{"compound": "Li12Ag12Cu10Te3I32", "space_group": "P2", "method": "r²SCAN+rVV10", "volume of the unit cell (69 atoms) [Å³]": 2253}
{"compound": "Cu2TaO3", "space_group": "P2/c", "method": "DFT (r2SCAN)", "volume of the unit cell (Z = 8) [Å³]": 574.1, "volume per atom [Å³]": 11.96}
{"compound": "Na2Cr2O7", "space_group": "C2", "method": "DFT-PBE", "volume of the unit cell (Z = 2) [Å³]": 563.2}
{"compound": "TiCoGe", "space_group": "P63mc", "method": "DFT (LDA)", "volume of the unit cell (6 atoms) [Å³]": 79.71, "volume per atom [Å³]": 13.29}
{"compound": "Fe2Co5Pt3", "space_group": "P3m1", "method": "EAM (force field)", "volume of the unit cell [Å³]": 125.4, "number of atoms in the cell": 10}
{"compound": "LiCrPO4", "space_group": "P2_1/m", "method": "r²SCAN+U", "volume of the unit cell [Å³]": 146.7, "number of atoms in the cell": 14}
{"compound": "U4CPS2", "space_group": "R-3m", "method": "DFT (r2SCAN)", "volume of the unit cell (hexagonal axes, 24 atoms) [Å³]": 493.9, "volume per atom [Å³]": 20.58}
{"compound": "Ca2LaRh", "space_group": "Cmcm", "method": "DFT (r2SCAN)", "volume of the unit cell (Z = 4) [Å³]": 511.0}
{"compound": "MoSe2", "space_group": "Pa-3", "method": "SevenNet-l3i5 (machine-learned potential)", "volume of the unit cell (12 atoms) [Å³]": 242.2, "volume per atom [Å³]": 20.19}
{"compound": "Hg2GaAlCl4", "space_group": "Cm", "method": "DFT (r2SCAN)", "volume of the unit cell [Å³]": 470.0, "number of formula units Z": 2, "volume per atom [Å³]": 29.38}
{"compound": "BaRh2Ga", "space_group": "R-3m", "method": "DFT (r2SCAN)", "volume of the unit cell (hexagonal axes, Z = 3) [Å³]": 285.5}
{"compound": "MgCdCoAs2O8", "space_group": "P1", "method": "DFT-PBEsol", "volume of the unit cell (Z = 1) [Å³]": 165.1}
{"compound": "LaNi2Ga", "space_group": "Pmma", "method": "DFT (r2SCAN)", "volume of the unit cell [Å³]": 141.5, "number of formula units Z": 2}
{"compound": "Li5SbO5", "space_group": "C2/m", "method": "DFT-PBE", "volume of the unit cell (22 atoms) [Å³]": 220.1}
{"compound": "Cs2KCu44Ag6", "space_group": "P-3m1", "method": "DFT (r2SCAN)", "volume of the unit cell (53 atoms) [Å³]": 889.9}
{"compound": "Co", "space_group": "Fm-3m", "method": "r²SCAN+rVV10", "volume of the unit cell (4 atoms) [Å³]": 42.98}
{"compound": "NbW2Mo3Co7", "space_group": "R3m", "method": "PET-OMat-S (machine-learned potential)", "volume of the unit cell (hexagonal axes) [Å³]": 503.3, "number of atoms in the cell": 39, "volume per atom [Å³]": 12.90}
{"compound": "SnO2", "space_group": "Pna2_1", "method": "DFT-PBE", "volume of the unit cell [Å³]": 255.8, "number of formula units Z": 4}
{"compound": "InTiN2", "space_group": "P-3m1", "method": "DFT (r2SCAN)", "volume of the unit cell (Z = 2) [Å³]": 113.3}
{"compound": "SrPd4Si4", "space_group": "I4/m", "method": "DFT-PBEsol", "volume of the unit cell (18 atoms) [Å³]": 315.8}
{"compound": "HfSb2", "space_group": "Pnnm", "method": "DFT (r2SCAN)", "volume of the unit cell [Å³]": 583.2, "number of atoms in the cell": 24}
{"compound": "CeBN", "space_group": "Cmcm", "method": "DFT (r2SCAN)", "volume of the unit cell [Å³]": 152.3, "number of formula units Z": 4}
{"compound": "CdSn4Te5", "space_group": "I4/m", "method": "r²SCAN+rVV10", "volume of the unit cell (20 atoms) [Å³]": 616.2}
{"compound": "CdI2-type SiS2", "method": "PET-OMAD-S+D3(BJ) (machine-learned potential)", "volume of the unit cell (3 atoms) [Å³]": 50.25}
{"compound": "CdZn2SeTe2", "space_group": "Imm2", "method": "PET-OMAD-S+D3(BJ) (machine-learned potential)", "volume of the unit cell (Z = 2) [Å³]": 323.4}
{"compound": "Sb4SeSTe4", "space_group": "Pm", "method": "DFT (LDA)", "volume of the unit cell [Å³]": 288.9, "number of formula units Z": 1}
{"compound": "ScAg4Al", "space_group": "F-43m", "method": "hybrid DFT (HSE06)", "volume of the unit cell (Z = 4) [Å³]": 451.6}
{"compound": "TiRuAl3", "space_group": "P3m1", "method": "DFT-PBEsol", "volume of the unit cell [Å³]": 83.55, "number of atoms in the cell": 5}
{"compound": "K2ZnH4", "space_group": "I4/mmm", "method": "DFT (LDA)", "volume of the unit cell [Å³]": 183.3, "number of formula units Z": 2, "volume per atom [Å³]": 13.09}
{"compound": "SrIrSi", "space_group": "P2_13", "method": "DFT (r2SCAN)", "volume of the unit cell (Z = 4) [Å³]": 272.1}
{"compound": "BiSb3Se4Te2", "space_group": "R3m", "method": "rVV10", "volume of the unit cell (hexagonal axes) [Å³]": 914.7, "number of formula units Z": 3, "volume per atom [Å³]": 30.49}
{"compound": "Hf2TaC3", "space_group": "P-3m1", "method": "DFT-PBEsol", "volume of the unit cell [Å³]": 70.48, "number of formula units Z": 1}